Calculated properties

## Ni3Pd4TiGe4 (space group P-42m)
PBEsol results
unit-cell volume (12 atoms): 167.7 Å³

## Nb5Ta3 (space group Pmmm)
MACE-MPA-0 (machine-learned potential) results
unit cell volume: 146.5 Å³
number of formula units Z: 1
volume per atom: 18.31 Å³

## W2Gd2O9 (space group P21/c)
r²SCAN results
unit cell volume: 644.8 Å³
number of atoms in the cell: 52

## BaSiSe3 (space group C2/m)
HSE06 results
cell volume V: 586.9 Å³
number of formula units Z: 4

## Al4NbZr (space group P6/mmm)
SCAN results
unit cell volume: 102.2 Å³
number of formula units Z: 1

## simple cubic arsenic
WC results
volume of the unit cell (1 atom): 19.65 Å³

## SrBaGeS4 (space group P21/m)
PET-OMat-S (machine-learned potential) results
unit-cell volume: 385.1 Å³
number of formula units Z: 2
volume per atom: 27.51 Å³

## chalcopyrite silver aluminum selenide
r²SCAN results
unit cell volume: 393.8 Å³
number of formula units Z: 4

## InAl2Sb3 (space group I-4m2)
r²SCAN results
unit cell volume (Z = 2): 375.8 Å³
volume per atom: 31.32 Å³

## FeRu2Rh (space group I-4m2)
r²SCAN results
remark: not the ground state
unit cell volume (8 atoms): 106.3 Å³

## Li2RbSb (space group R-3m)
PBEsol results
conventional cell volume (hexagonal axes): 348.6 Å³
number of formula units Z: 3
volume per atom: 29.05 Å³

## Mg3SSe2 (space group Immm)
r2SCAN+rVV10 results
volume of the unit cell (12 atoms): 231.2 Å³
volume per atom: 19.27 Å³